r2SCAN gives GeS [Fddd] a field gradient Vzz (Ge) of -8.39 ×10²¹ V/m², a field gradient's asymmetry (Ge) of 0.93, a quadrupole coupling size (Ge) of 39.8 MHz, a highest NQR line (Ge) of 6.14 MHz, a field gradient Vzz (S) of -1.10 ×10²¹ V/m² and a field gradient's asymmetry (S) of 0.99.
r2SCAN predicts that LaZn5 [P6/mmm] has a field gradient Vzz (La) of -1.10 ×10²¹ V/m², a field gradient's asymmetry (La) of 0.00, a quadrupole coupling size (La) of 5.46 MHz and a highest NQR line (La) of 1.17 MHz.
r²SCAN+rVV10 gives BaIrSb [P213] a field gradient Vzz (Ba) of -0.88 ×10²¹ V/m², a field gradient's asymmetry (Ba) of 0.00, a quadrupole coupling size (Ba) of 5.04 MHz, a highest NQR line (Ba) of 2.52 MHz, a field gradient Vzz (Sb) of 17.5 ×10²¹ V/m² and a field gradient's asymmetry (Sb) of 0.00.
r2SCAN predicts that Zr2CoRh [Pmn21] has a field gradient Vzz (Co) of 2.74 ×10²¹ V/m², a field gradient's asymmetry (Co) of 0.53, a quadrupole coupling size (Co) of 27.8 MHz, a highest NQR line (Co) of 5.79 MHz, a field gradient Vzz (Rh) of -6.08 ×10²¹ V/m² and a field gradient's asymmetry (Rh) of 0.63.
r2SCAN predicts that Ba4GeSb [Pnma] has a field gradient Vzz (Sb) of -3.76 ×10²¹ V/m², a field gradient's asymmetry (Sb) of 0.83, a quadrupole coupling size (Sb) of 49.4 MHz and a highest NQR line (Sb) of 13.4 MHz.
r²SCAN+U gives NiFeTeO6 [P42nm] a field gradient Vzz (Te) of 6.41 ×10²¹ V/m² and a field gradient's asymmetry (Te) of 0.78.
r²SCAN+U+rVV10 gives Tl2AgCuCl5 [Cmc21] a field gradient Vzz (Ag) of 2.90 ×10²¹ V/m², a field gradient's asymmetry (Ag) of 0.43, a field gradient Vzz (Cu) of -6.20 ×10²¹ V/m², a field gradient's asymmetry (Cu) of 0.43, a quadrupole coupling size (Cu) of 33.0 MHz and a highest NQR line (Cu) of 17.0 MHz.
r²SCAN+rVV10 gives HgGe2I4 [R-3m] a field gradient Vzz (Ge) of 0.47 ×10²¹ V/m², a field gradient's asymmetry (Ge) of 0.00, a quadrupole coupling size (Ge) of 2.22 MHz and a highest NQR line (Ge) of 0.370 MHz.
r²SCAN+U+rVV10 gives Fr2WI6 [Fm-3m] a field gradient Vzz (Fr) of 2.26 ×10²¹ V/m², a field gradient's asymmetry (Fr) of 0.00, a field gradient Vzz (W) of 27.9 ×10²¹ V/m², a field gradient's asymmetry (W) of 0.01, a field gradient Vzz (I) of 43.0 ×10²¹ V/m² and a field gradient's asymmetry (I) of 0.22.
r²SCAN+U predicts that CaV2O4 [Fddd] has a field gradient Vzz (Ca) of 3.25 ×10²¹ V/m², a field gradient's asymmetry (Ca) of 0.53, a quadrupole coupling size (Ca) of 3.21 MHz, a highest NQR line (Ca) of 0.667 MHz, a field gradient Vzz (V) of -7.27 ×10²¹ V/m² and a field gradient's asymmetry (V) of 0.40.
r²SCAN+rVV10 gives KLiRuBr6 [P312] a field gradient Vzz (Br) of 38.4 ×10²¹ V/m², a field gradient's asymmetry (Br) of 0.29, a quadrupole coupling size (Br) of 287 MHz and a highest NQR line (Br) of 145 MHz.
r²SCAN+rVV10 predicts that BaAgAsTe3 [P21/m] has a field gradient Vzz (Ag) of 2.31 ×10²¹ V/m², a field gradient's asymmetry (Ag) of 0.41, a field gradient Vzz (Ba) of 5.08 ×10²¹ V/m², a field gradient's asymmetry (Ba) of 0.24, a quadrupole coupling size (Ba) of 29.0 MHz and a highest NQR line (Ba) of 14.6 MHz.
r2SCAN predicts that PdAuGe2 [P-3m1] has a field gradient Vzz (Pd) of -4.57 ×10²¹ V/m², a field gradient's asymmetry (Pd) of 0.00, a quadrupole coupling size (Pd) of 73.0 MHz, a highest NQR line (Pd) of 21.9 MHz and a field gradient's asymmetry (Ge) of 0.00.
r²SCAN+U+rVV10 gives C5H11MnNO6 [Cc] a field gradient Vzz (N) of 2.76 ×10²¹ V/m², a field gradient's asymmetry (N) of 0.98, a quadrupole coupling size (N) of 1.36 MHz, a highest NQR line (N) of 1.36 MHz, a field gradient Vzz (Mn) of -0.65 ×10²¹ V/m² and a field gradient's asymmetry (Mn) of 1.
r2SCAN predicts that Sr2Pd3AlSn4 [P-4m2] has a field gradient Vzz (Sr) of 2.86 ×10²¹ V/m², a field gradient's asymmetry (Sr) of 0.39, a quadrupole coupling size (Sr) of 21.1 MHz, a highest NQR line (Sr) of 3.47 MHz, a field gradient Vzz (Al) of -1.24 ×10²¹ V/m² and a field gradient's asymmetry (Al) of 0.00.
r²SCAN+rVV10 predicts that Au2SiS3 [Cmc21] has a field gradient Vzz (Si) of 1.53 ×10²¹ V/m² and a field gradient's asymmetry (Si) of 0.69.